Computed values

cubic MgCd$_3$Se$_4$ in P$\bar{4}$3m, In$_{Cd}$ defect | DFT-HSE06 | donor level (+1/0) above E$_v$ 2.01 eV | donor level (+1/0) below E$_c$ 0.03 eV
hexagonal SrAuAs in P$\bar{6}$m2, at p = 0.5 GPa | DFT-r2SCAN | volume change -0.823 %
orthorhombic Pb$_5$MnSb$_2$O$_{11}$ in Cmcm | r2SCAN+U | hole effective mass along the a axis 5.2 m0 | hole effective mass along [001] 9.7 m0
Cu3Au-type Pt$_3$Sn, +2% uniaxial deformation along [111], cell otherwise fixed | DFT-HSE06 | calculated band-gap energy 0.0 eV
orthorhombic BaAu$_2$SiSe$_4$ in I222, at a temperature of 300 K | r2SCAN+rVV10 | lattice thermal conductivity along the a axis 1.6 W m-1 K-1 | κ$_{ph}$ ∥ b 0.51 W m-1 K-1 | LTC along the c-axis 1.1 W m-1 K-1
cubic Laves phase NbBe$_2$ | DFT-r2SCAN | elastic stiffness C11 302 GPa | elastic stiffness C12 87.6 GPa | elastic stiffness C44 111 GPa
tetragonal V$_4$NbC$_4$ in I4/m | DFT-HSE06 | density of electronic states g(E) within roughly 0.2 eV on either side of the Fermi level 0.471 states/eV per atom
tetragonal Rb$_2$ZrBr$_4$Cl$_2$ in I4/mmm | r2SCAN+SOC | valence-band spin splitting 0.00 meV | valence-band spin-splitting coefficient α 0.00 eV Å | spin-orbit-induced spin splitting in the conduction band 0.00 meV | conduction-band spin-splitting coefficient α 0.00 eV Å